First-principles data

When eta-Zn2Mg is calculated with DFT-r2SCAN, the net moment is 0.00 μB/formula unit.
We ran HSE06+D3 on orthorhombic calcium tantalum oxynitride (CaTaO2N) (space group No. 19) and found that its M_tot per f.u. is 0.00 μ_B.
We ran r2SCAN+rVV10 on orthorhombic Ta2NiSe2S3 (space group No. 63) and found that its net magnetic moment is 0.00 μB per formula unit.
We ran DFT-r2SCAN on orthorhombic W4B (space group No. 44) and found that its M_tot per f.u. is 0.00 μ_B.
When orthorhombic BiBaRbF6 (space group No. 44) is calculated with DFT-r2SCAN, the magnetic moment is 0.00 μB/formula unit.
When Zr3AsSe3 (space group P63/m) is calculated with DFT-r2SCAN, the magnetic moment per formula unit is 0.00 μB.
When cubic Co2Mo (space group No. 227) is calculated with DFT-PBEsol (remark: another spin order may be lower), the magnetic moment is 1.14 μB/formula unit.
We ran DFT-r2SCAN on orthorhombic Bi4Sr9Ba3Br12 (space group No. 47) and found that its M_tot per f.u. is 0.00 μ_B.
We ran DFT-r2SCAN on orthorhombic Fe2Cr (space group No. 69) and found that its total spin moment is 0.00 μB per formula unit.
We ran r2SCAN+rVV10 on trigonal Ge2SbAs3 (space group No. 156) and found that its net magnetic moment is 0.00 μB/formula unit.
When B3P3N8 (space group P-6) is calculated with DFT-PBE, the total magnetic moment is 0.00 μB per formula unit.
We ran DFT-r2SCAN on tetragonal Sn4PdCs4 (space group No. 86) and found that its magnetic moment is 0.00 μB per formula unit.
We ran r2SCAN+D4 on HfNBr (space group Pmmn) and found that its net magnetic moment is 0.00 μB per formula unit.
When orthorhombic GaMnTl2F7 (space group No. 74) is calculated with DFT-r2SCAN, the M_tot per f.u. is 0.00 μ_B.
We ran DFT-r2SCAN on rhombohedral TiCr2AlN4 (space group No. 166) and found that its total spin moment per formula unit is 0.00 μB.
We ran DFT-r2SCAN on orthorhombic NiW2Ti (space group No. 51) and found that its M_tot per f.u. is 0.00 μ_B.
When hexagonal Rh6LaGe4 (space group No. 187) is calculated with DFT-r2SCAN, the magnetic moment is 0.00 μB/formula unit.
When cubic SnAgTi (space group No. 216) is calculated with DFT-r2SCAN (remark: not the ground state), the total spin moment is 0.89 μB/formula unit.
We ran DFT-r2SCAN on Pd14PtAg (space group Amm2) and found that its total spin moment per formula unit is 5.80 μB.
When monoclinic Mn9Ag2O19 (space group No. 12) is calculated with PBE+U (remark: another spin order may be lower), the magnetic moment per formula unit is 28.44 μB.
When CoAg3 (space group Cmmm) is calculated with vdW-DF-C09 (remark: another spin order may be lower), the total magnetic moment per formula unit is 1.65 μB.
When orthorhombic Ru3Er2Ge5 (space group No. 72) is calculated with DFT-r2SCAN (remark: 4f moments left out), the magnetic moment per formula unit is 0.00 μB.
We ran DFT-PBEsol on cubic NbHfEuKO6 (space group No. 216) (remark: another spin order may be lower) and found that its total magnetic moment is 6.95 μB per formula unit.
When monoclinic VLa2NaO6 (space group No. 12) is calculated with PBE+U, the total spin moment per formula unit is 0.00 μB.